First-principles data

[PET-OMAD-S (machine-learned potential)] NaLaSe2 (P-3m1): shear modulus (Hill average) = 16.99 GPa, Young's modulus (Hill average) = 43.32 GPa, elastic constant C11 = 53.96 GPa, elastic constant C12 = 25.61 GPa, elastic constant C13 = 14.15 GPa, elastic constant C33 = 73.03 GPa
[r2SCAN with HSE06 band edges] TbPO4 (I41/amd), Zr on Tb's site, in the growth that favours it most: formation energy with Fermi level at valence band top (charge +1) = -3.57 eV, formation energy with Fermi level at valence band top (charge 0) = 1.56 eV, formation energy with Fermi level at valence band top (charge -1) = 8.67 eV
[r2SCAN meta-GGA] Sc4BiSe2 (Cmcm): plasma frequency = 2.02 eV, rms Fermi velocity = 2.54 ×10⁵ m/s, resistivity times mean free path = 32.8 ×10⁻¹⁶ Ω m², lowest plasma frequency = 1.58 eV, highest plasma frequency = 2.23 eV, resistivity times mean free path along best axis = 26.7 ×10⁻¹⁶ Ω m²
[HSE06 hybrid DFT] Rb2CuHgCl6 (I4/mmm): calculated least direct gap = 2.19 eV, calculated band gap with spin-orbit coupling = 2.13 eV
[PBEsol+DMFT] Mn3PtPdNi7 (Pmmm), under an applied pressure of 3 GPa: largest lasting moment of a d shell in the paramagnet = 3.549 μB, largest instantaneous moment of a d shell = 3.711 μB
[DFT (PBEsol)] rutile tin(IV) oxide (P42/mnm), +1.6% uniaxial deformation along [110], cell otherwise fixed: lowest optical phonon at the zone centre (negative if imaginary) = 113.7 cm⁻¹
[r2SCAN with HSE06 band edges] RbSmO2 (R-3m), Eu_Sm center (remark: 4f levels left out): transition level above valence band (+2/+1) = 0.50 eV, transition level below conduction band (+2/+1) = 4.43 eV, transition level above valence band (+1/0) = 1.11 eV, transition level below conduction band (+1/0) = 3.81 eV, transition level above valence band (0/-1) = 3.74 eV, transition level below conduction band (0/-1) = 1.19 eV
[r2SCAN+rVV10 shifted to the HSE06 gap] potassium diiodoaurate(I) (R-3m): refractive index at 589 nm (across c) = 1.66, refractive index at 589 nm (along c) = 2.01